* BiF5 (C2/c): r²SCAN+rVV10 hole effective mass along a direction 2° from [10−1] 5.3 m_e
* La<sub>2</sub>CoSnO<sub>6</sub> (P2<sub>1</sub>/c): r²SCAN+U stiffness coefficient c<sub>11</sub> 252 GPa, stiffness coefficient c<sub>12</sub> 118 GPa, stiffness coefficient c<sub>13</sub> 121 GPa, stiffness coefficient c<sub>22</sub> 215 GPa, stiffness coefficient c<sub>23</sub> 118 GPa, stiffness coefficient c<sub>33</sub> 227 GPa
* MgScNO (Pbcm): GGA-PBEsol bulk modulus K 147 GPa
* Cr3Fe (Pm-3n): MEAM (force field) V/N 12 Å^3/atom